SnIr2O7 (P21/c) by r2SCAN+rVV10 => cell volume per atom 11.3 A^3/atom
C13H12BrN3O4 (Cc) by r2SCAN+rVV10 => cell volume per atom 10.2 A^3/atom
Nb2TaP3 (I4_1md) by HISS => cell volume per atom 15.5 A^3/atom
RhGeO4 (Cmmm) by MACE-MPA-0 (machine-learned potential) => cell volume per atom 10.4 A^3/atom
AgCuIn2Bi4 (P3m1) by r2SCAN => cell volume per atom 27.5 A^3/atom
ZrCu2SeS2 (Cm) by PET-OMAD-S+D3(BJ) (machine-learned potential) => cell volume per atom 17.8 A^3/atom
In2ScPd3 (P4/mmm) by BEEF-vdW => cell volume per atom 18.5 A^3/atom
LaNi4Ag (F-43m) by PET-OMat-S (machine-learned potential) => cell volume per atom 15.1 A^3/atom